Calculated properties

According to r²SCAN, Y3AsS2 in Immm has an imaginary dielectric function ε2 (interband only) at 0.5 eV of 10, an imaginary dielectric function ε2 (interband only) at 0.75 eV of 2.9, an imaginary dielectric function ε2 (interband only) at 1 eV of 1.3, an imaginary dielectric function ε2 (interband only) at 1.25 eV of 0.80, an imaginary dielectric function ε2 (interband only) at 1.5 eV of 0.68 and an imaginary dielectric function ε2 (interband only) at 2 eV of 0.70.

At the r²SCAN level, the O-terminated diamond(111)–LaGa2 interface shows an interfacial energy σ of -4.85 J/m2.

At the EV93 level, YAgS2 in P-3m1 shows a mh* (harmonic average over directions) of 0.474 m_e.

According to r2SCAN+rVV10 with HSE06 band edges, a H interstitial defect in BaAgScSe3 in P21/m has an ε(+/-) − Ev of 0.80 eV and an Ec − ε(+/-) of 0.62 eV.